{"compound": "Fr2BaSrF6", "space_group": "Fm-3m", "method": "HISS", "theoretical band-gap energy [eV]": 8.39}
{"compound": "BaBiAlS4", "space_group": "P21/m", "system": "electrons in the conduction band", "method": "r²SCAN + SOC", "thermoelectric power at 600 K and a carrier density of 1e+18 cm⁻³ [μV K⁻¹]": -741, "thermoelectric power at 600 K and a carrier density of 1e+19 cm⁻³ [μV K⁻¹]": -542, "thermoelectric power at 600 K and a carrier density of 1e+20 cm⁻³ [μV K⁻¹]": -344, "thermoelectric power at 600 K and a carrier density of 1e+21 cm⁻³ [μV K⁻¹]": -147}
{"compound": "Sc5HfPd4", "space_group": "P4/mmm", "method": "DFT-r2SCAN", "imaginary part of the dielectric constant due to interband transitions at 0.5 eV": 65, "imaginary part of the dielectric constant due to interband transitions at 0.75 eV": 41, "imaginary part of the dielectric constant due to interband transitions at 1 eV": 38, "imaginary part of the dielectric constant due to interband transitions at 1.25 eV": 21, "imaginary part of the dielectric constant due to interband transitions at 1.5 eV": 13, "imaginary part of the dielectric constant due to interband transitions at 2 eV": 7.6}
{"compound": "RaPdPoO6", "space_group": "P312", "method": "DFT-r2SCAN", "average volume per atom [Å³/atom]": 16.7}
{"compound": "AgAlTe2", "space_group": "I-42d", "method": "PBEsol+D3", "theoretical widest band gap in the vicinity of the Fermi level [eV]": 1.251, "theoretical HOMO-LUMO energy gap ΔE_HL [eV]": 1.251, "experiment": "band gap = 2.27 eV"}
{"compound": "C16H14F3N5O", "space_group": "P21", "method": "r²SCAN+rVV10 shifted to the HSE06 gap", "refractive index at 589 nm in a direction 28° from the a axis": 1.58, "refractive index n_b at 589 nm": 1.80, "refractive index at 589 nm at 17° to the c axis": 1.81}
{"compound": "Sc4Hf8Ta4C15", "space_group": "P2/m", "method": "DFT-r2SCAN", "shear modulus μ [GPa]": 177, "modulus of elasticity [GPa]": 422}
{"compound": "CrWN2", "space_group": "Cm", "system": "iron atom occupying a chromium lattice site, 1/8 substitution", "method": "DFT-r2SCAN", "near-Fermi-level density of states (DOS, window half-width ≈ 0.4 eV) [states/eV per atom]": 0.357, "electron spin polarization in an energy window around E_F [%]": 9.12, "M_tot per cell [μB]": 0.372, "max. atomic spin moment m_s [μB]": 2.958}
{"compound": "YMg2CuAu4", "space_group": "R-3m", "method": "DFT-r2SCAN", "theoretical band gap with SOC [eV]": 0.00}
{"compound": "La2ZnIn2", "space_group": "C2/m", "method": "DFT-r2SCAN", "elastic modulus c44 [GPa]": 46.2, "elastic modulus c55 [GPa]": 22.2, "elastic modulus c66 [GPa]": 32.3, "elastic modulus c15 [GPa]": -0.1, "elastic modulus c25 [GPa]": 2.6, "elastic modulus c35 [GPa]": 3.3}
{"compound": "NbMo4Si", "space_group": "Amm2", "system": "+2% strain along [001], no Poisson relaxation", "method": "DFT-r2SCAN", "wavenumber of the lowest-lying optical phonon at the Brillouin zone centre (negative if imaginary) [1/cm]": 99.89}
{"compound": "LaPdTl", "space_group": "P-62m", "system": "(11-21) surface, terminated by a half-occupied layer of PdTl over 2 Pd", "method": "DFT-r2SCAN", "vacuum work function [eV]": 3.46}
{"compound": "BeCd3S2Se2", "space_group": "R3m", "method": "DFT-HSE06", "theoretical smallest valence-to-conduction band gap at the same k-point [eV]": 1.823}
{"compound": "LaGaSe2", "space_group": "Cm", "method": "r²SCAN+rVV10 and r²SCAN", "elastic modulus c44 [GPa]": 39.9, "elastic modulus c55 [GPa]": 35.9, "elastic modulus c66 [GPa]": 51.7, "elastic modulus c15 [GPa]": 0.7, "elastic modulus c25 [GPa]": 0.9, "elastic modulus c35 [GPa]": -1.4}
{"compound": "SrAuAl", "space_group": "P213", "method": "DFT-r2SCAN", "theoretical band gap with SOC [eV]": 0.00}
{"compound": "BaTa2As2", "space_group": "I4/mmm", "method": "DFT-r2SCAN", "N_5d(E_F) of Ba in states/(eV·Ba atom)": 0.15, "N_5d(E_F) of Ta in states/(eV·Ta atom)": 0.73, "N_4s(E_F) of As in states/(eV·As atom)": 0.016, "N_4p(E_F) of As in states/(eV·As atom)": 0.18}